We ran DFT-PBEsol on trigonal C2Cu2N2OSe [P3m1, no. 156] and found that its unit cell volume is 270.7 Å³ and its number of atoms in the cell is 16.
When monoclinic InO2ScSe [P2/m, no. 10] is calculated with DFT-PBEsol, the unit cell volume (5 atoms) is 83.38 Å³.
We ran Stillinger-Weber (force field) on monoclinic Cd8SSeTe6 [Pm, no. 6] and found that its unit cell volume is 510.7 Å³, its number of formula units Z is 1 and its volume per atom is 31.92 Å³.
When orthorhombic CaCdSi [Cmcm, no. 63] is calculated with DFT-PBEsol, the unit cell volume is 269.5 Å³, the number of atoms in the cell is 12 and the volume per atom is 22.46 Å³.
We ran DFT-r2SCAN on CaLa3S4 [Cmmm] and found that its unit cell volume is 399.4 Å³, its number of atoms in the cell is 16 and its volume per atom is 24.96 Å³.
We ran DFT-PBEsol on tetragonal HfN4Ti3 [P4/mmm, no. 123] and found that its unit cell volume is 79.41 Å³ and its number of atoms in the cell is 8.
When orthorhombic AsF3 (trifluoroarsine) [Ama2, no. 40] is calculated with rev-vdW-DF2, the unit cell volume is 258.0 Å³ and the number of formula units Z is 4.
We ran DFT (LDA) on cubic CoFeHfIn [F-43m, no. 216] and found that its unit cell volume is 224.3 Å³ and its number of atoms in the cell is 16.
When TiMoSi2 [Pmc21] is calculated with optB88-vdW, the unit cell volume (8 atoms) is 117.1 Å³.
When orthorhombic SiSn [Pmma, no. 51] is calculated with DFT-PBE, the unit cell volume is 110.5 Å³ and the number of atoms in the cell is 4.
We ran DFT-r2SCAN on tetragonal CaPt4Sn3Sr2 [P-4m2, no. 115] and found that its unit cell volume (10 atoms) is 239.0 Å³.
We ran AM05 on rock-salt yttrium monoantimonide [Fm-3m, no. 225] and found that its unit cell volume is 229.7 Å³, its number of formula units Z is 4 and its volume per atom is 28.71 Å³.
We ran DFT-r2SCAN on orthorhombic Ga2InTi3 [Pmma, no. 51] and found that its unit cell volume is 199.8 Å³ and its number of formula units Z is 2.
When rhombohedral LiAlS2 (lithium aluminum disulfide) [R-3m, no. 166] is calculated with r2SCAN+rVV10, the unit cell volume (hexagonal axes, Z = 3) is 188.6 Å³.
When monoclinic Ba5S4Se [C2/m, no. 12] is calculated with DFT-r2SCAN, the unit cell volume is 676.9 Å³ and the number of formula units Z is 2.
When InGa2Te3 [C2/m] is calculated with r2SCAN+rVV10, the unit cell volume (24 atoms) is 777.6 Å³.
We ran SevenNet-0 (machine-learned potential) on trigonal Hf2O18PbSi6Sr [P312, no. 149] and found that its unit cell volume (28 atoms) is 392.8 Å³.
When tetragonal CoRh5 [P4/mmm, no. 123] is calculated with DFT-PBEsol, the unit cell volume is 78.18 Å³ and the number of formula units Z is 1.
We ran rev-vdW-DF2 on monoclinic SSe3W2 [Cm, no. 8] and found that its unit cell volume is 481.6 Å³ and its number of formula units Z is 4.
We ran r2SCAN+U+rVV10 on monoclinic MnCl2·2H2O [C2/m, no. 12] and found that its unit cell volume (18 atoms) is 227.5 Å³.
We ran DFT-r2SCAN on rhombohedral B5CN4 [R3m, no. 160] and found that its unit cell volume (hexagonal axes) is 361.2 Å³ and its number of formula units Z is 6.
We ran PBEsol+D3(BJ) on cubic AgAuGa2 [Fm-3m, no. 225] and found that its unit cell volume is 259.4 Å³ and its number of formula units Z is 4.
We ran r2SCANh on monoclinic CsGaTe2 [C2/c, no. 15] and found that its unit cell volume (16 atoms) is 671.5 Å³.
When Cu2MnSbS4 [I-42m] is calculated with DFT-HSE06, the unit cell volume (16 atoms) is 340.6 Å³.